Computed values

DFT (r2SCAN) predicts that Ir$_{3}$BeB$_{2}$ (P6$_{3}$/mmc) has a ρ of 15.70 g/cc, an atomization energy per atom of 6.52 eV per atom and a Fermi-level density of states of 0.38 per eV per atom.
r2SCAN+U gives K3W2Cl9 (R3) a ρ of 3.36 g/cc.
r2SCAN+rVV10 gives LaNiCuGe$_{2}$ (I$\bar{4}$m2) a ρ of 7.73 g/cc, an energy relative to competing phases of 22 meV per atom, an atomization energy per atom of 4.94 eV per atom and a Fermi-level density of states of 0.42 per eV per atom.
DFT (PBE) predicts that K$_{2}$Y$_{3}$Mn$_{2}$Te$_{8}$ (P$\bar{3}$m1) has a ρ of 4.53 g/cc, an atomization energy per atom of 3.72 eV per atom and a Fermi-level density of states of 0.38 per eV per atom.